Computed values

When KNa2P3O9 in P-1 (at 300 K) is calculated with DFT-r2SCAN, the third-order force as a percentage of the second-order force for classical thermal displacements is 14, the four-phonon share of heat-carrying phonon scattering in per cent is 16 and the percent of lattice heat conduction due to interband phonon tunneling is 27.
When LiAgBr2 in P3m1 is calculated with r²SCAN+rVV10, the main component Vzz of the EFG tensor at Li is 0.006 ×10²¹ V/m², the lithium electric field gradient (EFG) asymmetry parameter is 0.00, the magnitude of the Li quadrupole coupling constant is 0.0056 MHz, the max. NQR freq. (Li) is 0.0028 MHz, the main component Vzz of the EFG tensor at Ag is -2.14 ×10²¹ V/m² and the silver electric field gradient (EFG) asymmetry parameter is 0.00.
When ZrOSe in P4/nmm is calculated with DFT-r2SCAN, the electron eff. mass (ab plane) is 0.35 mₑ and the electron m* (∥ c) is 1.0 mₑ.
We ran DFT-r2SCAN on Mg2Co3CrS8 in R-3m (for T = 300 K) and found that its κL,a is 20 W/(m·K), its lattice contribution to the b-axis thermal conductivity is 20 W/(m·K) and its κ_lat (c axis) is 20 W/(m·K).
We ran PBEsol+SOC on Sr2CoPd3Al4 in P-4m2 (lattice fixed to that of Sr2CoPd3Ga4) and found that its total magnetic moment per atom is 0.03 μB/atom.
We ran DFT-r2SCAN on YPdZn in P-62m and found that its electrical resistivity of a square nanowire 8 nm wide at room temperature (r2SCAN, with any SOC correction) is 42.9 μΩ-cm, its Drude relaxation time at room temperature (r2SCAN, with any spin-orbit correction) is 6.0 fs, its phonon-limited electrical resistivity at 77 K from the Ziman formula is 11.36 μΩ-cm, its plasma frequency ωp (r²SCAN, with any spin-orbit correction) is 3.82 eV, its temperature coefficient of the phonon-limited resistivity at room temperature (r2SCAN, with any spin-orbit correction) is 0.346 % per K and its resistivity anisotropy ρ_max/ρ_min (r2SCAN, with any spin-orbit correction) is 1.99.
We ran DFT-r2SCAN on spinel hafnium(IV) nitride and found that its Hf root mean square displacement (1D RMSD) at 298 K is 0.058 Å and its N root mean square displacement (1D RMSD) at 298 K is 0.065 Å.
We ran DFT-r2SCAN on lithium disulfide (LiS) in P63/mmc and found that its harmonic average of the effective mass of holes over crystal directions is 0.922 mₑ.
When Mg2RuSi2 in C2/m is calculated with DFT-r2SCAN, the elastic constant C11 is 157 GPa, the elastic constant C12 is 66.9 GPa, the elastic constant C13 is 67.7 GPa, the elastic constant C22 is 176 GPa, the elastic constant C23 is 59.2 GPa and the elastic constant C33 is 187 GPa.
We ran r²SCAN+U on spinel nickel germanate (remark: without scattering by spins) and found that its BTE-calculated LTC along the a axis at room temperature using r2SCAN+U is 37.13 W/(m·K), its lattice thermal conductivity along the b axis at room temperature (BTE, r2SCAN+U) is 37.13 W/(m·K), its c-axis lattice thermal conductivity at room temperature from the Boltzmann transport equation with r2SCAN+U is 37.13 W/(m·K), its r2SCAN+U Boltzmann-transport lattice thermal conductivity κl along the highest-κ direction at room temperature is 37.13 W/(m·K) and its directionally averaged isotopically pure lattice thermal conductivity κ_lat at room temperature from the Boltzmann transport equation with r²SCAN+U is 38.38 W/(m·K).
We ran r²SCAN+rVV10 with HSE06 band edges on As2Se3 (010) covered by SrNb4O6 (001) (remark: this method failed a lab check: a barrier's change between two metals on one substrate) and found that its n-type Schottky barrier height is 0.833 eV and its p-type Schottky barrier height is 1.13 eV.
We ran r²SCAN+rVV10 with HSE06 band edges on GeAsSe (001) covered by TaSb2 (20-1) (remark: this method failed a lab check: a barrier's change between two metals on one substrate) and found that its n-type Schottky barrier height is 1.05 eV and its p-type Schottky barrier height is 1.23 eV.
When Ba2InSbO6 in Fm-3m is calculated with DFT-r2SCAN, the F_vib including zero-point energy at 50 K is 54 meV/atom, the F_vib including zero-point energy at 100 K is 52 meV/atom, the F_vib including zero-point energy at 200 K is 39 meV/atom, the F_vib including zero-point energy at 298 K is 18 meV/atom, the F_vib including zero-point energy at 600 K is -86 meV/atom and the F_vib including zero-point energy at 1000 K is -280 meV/atom.
When NaI (100) on a NaCl (100) substrate is calculated with r²SCAN+rVV10, the work of separation per unit area is 0.176 J/m², the shortest film–substrate distance is 2.89 Å and the interface dipole Δ is 0.333 eV.
When a nitrogen atom occupying an oxygen lattice site (N_O) in magnesium orthogermanate (Mg2GeO4) in Imma (Wyckoff position 8i (0.22, 0.25, 0.0)) is calculated with r²SCAN with HSE06 band edges (remark: further charges may be stable), the spectral width of the emission at room temperature (h⁺ capture, initial q = -1) is 0.69 eV.
We ran SevenNet-l3i5 (machine-learned potential) on TaRuIrAl in Pmmm and found that its bulk modulus B is 254 GPa.
We ran DFT-r2SCAN on Sc4C2F in R-3m and found that its number of electrons per f.u. not assigned to any atom is 0.18.
When CuIn2Ga2Sb2PTe2 in I-4m2 is calculated with DFT-HSE06, the computed Eg^dir is 0.59 eV.
When La2RhCu3 in Pmm2 is calculated with DFT-r2SCAN, the bulk modulus B is 80 GPa.
When Pt2CuAu in R-3m is calculated with DFT-r2SCAN, the bulk modulus B is 211 GPa.
We ran r²SCAN+rVV10 on Ra3USe7 in Imm2 and found that its shortest Se–Se distance is 2.38 Å, its nearest-neighbour U–Se distance is 2.89 Å and its nearest-neighbour Ra–Se distance is 3.32 Å.
We ran DFT-r2SCAN on inverse spinel Mg2SnO4 in Imma and found that its Mg root mean square displacement (1D RMSD) at 0 K is 0.049 Å, its Sn root mean square displacement (1D RMSD) at 0 K is 0.030 Å and its O root mean square displacement (1D RMSD) at 0 K is 0.052 Å.
When SrGa2I4 in C2/m is calculated with DFT-HSE06, the computed Eg^dir is 3.03 eV, the computed Eg (with SOC) is 2.93 eV and the computed minimum direct band gap with spin-orbit coupling is 2.93 eV.
We ran DFT-HSE06 on Ti5Hf2C2N5 in P-1 and found that its electronic density of states near the Fermi level (within about 0.4 eV) is 0.246 states/eV per atom.
We ran DFT-HSE06 on Ni2GeTe in Pmmn and found that its computed band gap Eg is 0.00 eV.
When NbTeI3 in P2/c is calculated with r²SCAN+rVV10, the 5p orbital population per I atom (occupied states) is 5.2 and the band center ε_5p − E_VBM of occupied I states is -2.53 eV.
We ran r²SCAN+rVV10 on Tl2MgCdBr6 in R-3 and found that its average Tl Bader charge is 0.73 e, its average Mg Bader charge is 1.72 e, its average Cd Bader charge is 1.12 e and its average Br Bader charge is -0.72 e.
When free carriers (electrons) in LiNbO3-type zinc metagermanate in R3c is calculated with r²SCAN + SOC, the peak τ-scaled power factor σS²/τ at room temperature is 2.1 ×10¹⁰ W/(m K² s), the peak τ-scaled power factor σS²/τ at 600 K is 5.7 ×10¹⁰ W/(m K² s) and the peak τ-scaled power factor σS²/τ at 900 K is 10 ×10¹⁰ W/(m K² s).
When niobium disulfide (NbS2) in R-3m (+1.2% equibiaxial strain in (0001)) is calculated with PBEsol+DMFT, the largest screened d-shell local moment in the paramagnetic phase is 0.180 μ_B, the maximum instantaneous local moment of a d shell is 1.675 μ_B and the quasiparticle mass enhancement is 1.130.
We ran DD-RSH-CAM on O vacancy in Cd(CH4N2S)2(SCN)2·2H2O in P-1 (remark: further charges may be stable) and found that its (2+/0) CTL above the VBM is 1.74 eV and its (2+/0) CTL below the CBM is 4.72 eV.
We ran r²SCAN+U shifted to the HSE06 gap on Li4CrNbW2O12 in P1 and found that its direct absorption edge (α = 1 μm⁻¹) is 3.63 eV, its computed energy difference ΔE (absorption onset minus band gap) is 0.30 eV, its direct absorption edge (α = 10 μm⁻¹) is 4.09 eV, its direct absorption coefficient at 589 nm is 0.00 per μm and its ideal solar conversion efficiency of a 0.5 micron thick PV cell without phonon-assisted absorption is 0.9 %.
We ran r²SCAN+U on Li2NiRh2O6 in C2/m and found that its main component Vzz of the EFG tensor at Li is 0.06 ×10²¹ V/m², its lithium electric field gradient (EFG) asymmetry parameter is 0.03, its magnitude of the Li quadrupole coupling constant is 0.059 MHz, its max. NQR freq. (Li) is 0.029 MHz, its main component Vzz of the EFG tensor at Ni is 0.61 ×10²¹ V/m² and its nickel electric field gradient (EFG) asymmetry parameter is 0.07.